Calculated properties

We ran r2SCAN on Rb3TlNb4N8 (space group P212121) and found that its ρ is 5.14 g cm⁻³ and its energy of cohesion is 5.17 eV/atom. We ran r2SCAN on YAsOSe2 (space group P21/m) and found that its net magnetization is 0.00 μB per atom. When ZnS2O7 (space group C2) is calculated with HSE06, the atomic volume is 12.2 Å³ per atom. We ran HSE06 on Cs2LuAlO4 (space group P21) and found that its computed energy gap is 5.12 eV.